Simulation summary

Crystal	Symmetry	System	Functional	Computed Eg (direct) [eV]
In₅Al₃N₈	#156	biaxially strained by -0.8% in the (0001) plane	PBE	0.308